- FeGeSbO<sub>6</sub> [P4<sub>2</sub>nm, No. 102]: r²SCAN+U (remark: without LO-TO splitting) highest phonon wavenumber at q = 0 (without LO–TO splitting) 797 cm^-1
- SnHfO<sub>4</sub> [Cmmm, No. 65], under an applied pressure of 7.5 GPa: GGA-PBEsol (remark: without LO-TO splitting) highest phonon wavenumber at q = 0 (without LO–TO splitting) 802 cm^-1
- PtIrRuV [Pmmm, No. 47]: vdW-DF2 (remark: without LO-TO splitting) highest phonon wavenumber at q = 0 (without LO–TO splitting) 196 cm^-1
- FeCs<sub>2</sub>Se<sub>2</sub>O<sub>6</sub> [R-3m, No. 166]: GGA-PBEsol (remark: without LO-TO splitting) highest phonon wavenumber at q = 0 (without LO–TO splitting) 733 cm^-1
- Ni<sub>3</sub>IrGe<sub>2</sub> [P3m1, No. 156]: PET-OMat-S (machine-learned potential) (remark: without LO-TO splitting) highest phonon wavenumber at q = 0 (without LO–TO splitting) 294 cm^-1
- Zn<sub>3</sub>Ca<sub>2</sub>Se<sub>4</sub>Te [Imm2, No. 44]: PET-MAD-S 1.6+D3(BJ) (machine-learned potential) (remark: without LO-TO splitting) highest phonon wavenumber at q = 0 (without LO–TO splitting) 291 cm^-1
- NiInF<sub>6</sub> [R-3, No. 148], [0001] axis strained uniaxially by -1.5%: r²SCAN (remark: without LO-TO splitting) highest phonon wavenumber at q = 0 (without LO–TO splitting) 601 cm^-1
- Nb3Te4 [P63/m]: r²SCAN+rVV10 (remark: without LO-TO splitting) highest phonon wavenumber at q = 0 (without LO–TO splitting) 246 cm^-1
- InB<sub>2</sub>N<sub>2</sub>P [I-4m2, No. 119]: r²SCAN (remark: without LO-TO splitting) highest phonon wavenumber at q = 0 (without LO–TO splitting) 890 cm^-1
- SnGa<sub>2</sub>CdAs<sub>4</sub> [I-42m, No. 121]: r²SCAN+rVV10 (remark: without LO-TO splitting) highest phonon wavenumber at q = 0 (without LO–TO splitting) 248 cm^-1
- ZnMgSr<sub>2</sub> [P4/mmm, No. 123], applied [100]–[001] shear of +3.38%: PET-OMat-S (machine-learned potential) (remark: without LO-TO splitting) highest phonon wavenumber at q = 0 (without LO–TO splitting) 164 cm^-1
- CaSr<sub>3</sub>Se<sub>8</sub> [P2, No. 3], [001] axis strained uniaxially by +1.6%: r²SCAN (remark: without LO-TO splitting) highest phonon wavenumber at q = 0 (without LO–TO splitting) 249 cm^-1
- GaAl<sub>2</sub>Ag<sub>3</sub>Au<sub>3</sub>Y<sub>3</sub> [Imm2, No. 44]: PET-MAD-S 1.6 (machine-learned potential) (remark: without LO-TO splitting) highest phonon wavenumber at q = 0 (without LO–TO splitting) 217 cm^-1
- V3Al [P4/mmm], -2.4% biaxial strain in the (100) plane: MACE-MPA-0 (machine-learned potential) (remark: without LO-TO splitting) highest phonon wavenumber at q = 0 (without LO–TO splitting) 305 cm^-1
- SnZr<sub>4</sub>S<sub>7</sub>Se<sub>3</sub> [P3m1, No. 156]: PET-OMAD-S+D3(BJ) (machine-learned potential) (remark: without LO-TO splitting) highest phonon wavenumber at q = 0 (without LO–TO splitting) 347 cm^-1
- inverse Heusler CoFe<sub>2</sub>Si [F-43m, No. 216], +1.5% biaxial strain parallel to (001), zero out-of-plane strain: GGA-PBEsol (remark: without LO-TO splitting) highest phonon wavenumber at q = 0 (without LO–TO splitting) 322 cm^-1